Th2Cu2In (P4/mbm, no. 127) | r2SCAN | volume of the conventional unit cell: 227.0 Å³ | number of atoms in the cell: 10 | volume per atom: 22.70 Å³
Na2HgSiS3Se (Cm, no. 8) | PBEsol | volume of the conventional unit cell (Z = 2): 368.0 Å³ | volume per atom: 23.00 Å³
anatase TiO2 | PBEsol | volume of the conventional unit cell: 135.7 Å³ | number of formula units Z: 4
Ba2ZrTiN4 (P4mm, no. 99) | LAK | volume of the conventional unit cell: 141.0 Å³ | number of formula units Z: 1 | volume per atom: 17.63 Å³
Cs2PdHg2Cl8 (C2/m, no. 12) | r2SCAN | volume of the conventional unit cell: 793.0 Å³ | number of formula units Z: 2
Nb2Ta2VAl (C2/m, no. 12) | PET-MAD-S 1.6 (machine-learned potential) | volume of the conventional unit cell: 208.5 Å³ | number of formula units Z: 2 | volume per atom: 17.38 Å³
Zr2Ti2Fe2As3 (P1, no. 1) | r2SCAN | volume of the conventional unit cell (Z = 2): 276.6 Å³
SrBaZr2O6 (P4/mmm, no. 123) | PET-MAD-S 1.6 (machine-learned potential) | volume of the conventional unit cell: 145.3 Å³ | number of atoms in the cell: 10